Calculated properties

Formula & Space group & System & Method & Remark & Result \\
\hline
quartz (silica) & P3$_{2}$21 & (N$_\text{O}$ + Na$_\text{i}$) complex & hybrid DFT (HSE06) & - & trap level E$_{t}$ − E$_{v}$ (+/0) 2.56 eV; trap depth E$_{c}$ − E$_{t}$ (+/0) 5.23 eV \\
Ca$_{2}$CuAu$_{4}$Ge$_{3}$ & P$\bar{4}$m2 & - & DFT (r2SCAN) & - & free-carrier plasma frequency 4.76 eV; RMS Fermi velocity 7.30 ×10⁵ m/s; ρλ 16.5 ×10⁻¹⁶ Ω m²; lowest plasma frequency ω$_{p}$ 4.04 eV; maximum Drude plasma frequency 5.09 eV; product of resistivity and electron mean free path along the most favourable axis 14.3 ×10⁻¹⁶ Ω m² \\
silicon diselenide & P2$_{1}$/c & N$_\text{Se}$, Wyckoff position 4e (0.49, 0.19, 0.73), at the chemical potential limit most favorable to the defect & r2SCAN+rVV10 with HSE06 band edges & further charges may be stable & energy of formation for net charge 0 with the electron chemical potential at the VBM 2.38 eV; energy of formation for net charge -1 with the electron chemical potential at the VBM 3.28 eV \\
MgCd4O5 & I4/mmm & - & hybrid DFT (HSE06) & - & calculated electronic band gap 1.17 eV \\
CsCdZn$_{3}$As$_{3}$ & Pmm2 & - & PET-OMAD-S (machine-learned potential) & - & frequency of the lowest Γ-point optical mode (negative values denote imaginary frequencies) -31.00 cm⁻¹ \\
La$_{2}$FeC$_{2}$ & Pnma & - & DFT (r2SCAN) & - & product of resistivity and electron mean free path along the least favourable axis 53.4 ×10⁻¹⁶ Ω m² \\
Pb$_{3}$O$_{2}$Br$_{2}$ & Pnma & - & r2SCAN+rVV10 & - & electron occupation of the 4p subshell per bromine atom 5.4; Br 4p-band center vs. VBM (occupied states) -1.82 eV \\
Ti$_{4}$TaB$_{6}$ & Cmmm & - & DFT (r2SCAN) & - & unscreened free-electron (Drude) plasma energy 3.84 eV; minimum unscreened plasma energy over polarizations 2.73 eV; lowest-energy plasmon 21.83 eV; solar absorptance of an opaque sample 47 %; daylight transmittance of a 10 nm film 24 %; width of the energy range where the principal components of Re ε differ in sign 0.00 eV \\